| Formula | Space group | Method | Remark | Result |
|---|---|---|---|---|
| NbB₂ | R3̄m | GGA-PBEsol | - | cell volume V (hexagonal axes) 174.9 Å³; number of formula units Z 6 |
| elpasolite Rb2NaYF6 | Fm-3m | r²SCAN | - | unit cell volume (40 atoms) 686.0 Å³ |
| MnTiVTe₄ | Cm | GGA-PBEsol | not the ground state | cell volume V (Z = 2) 310.6 Å³ |
| Sr₃OSe₂ | P3̄m1 | r²SCAN | - | volume of the conventional unit cell 154.8 Å³; number of atoms in the cell 6 |
| Pd₃Zn | I4/mmm | HSE | - | unit-cell volume 117.6 Å³; number of atoms in the cell 8 |
| RhTeBr | C2/m | r2SCAN+D3(BJ) | - | cell volume 300.4 Å³; number of atoms in the cell 12; volume per atom 25.03 Å³ |
| AgInSe₂ | Imma | GGA-PBEsol | - | unit cell volume (32 atoms) 694.1 Å³ |
| skutterudite CoAs₃ | Im3̄ | r²SCAN | - | volume of the conventional unit cell 551.4 Å³; number of formula units Z 8; volume per atom 17.23 Å³ |